DFT results

BaGe2P2 [#105], Si_P center
functional: r2SCAN with HSE06 band edges
number of singly occupied orbitals in the 0 charge state: 1
number of singly occupied orbitals in the -1 charge state: 0.00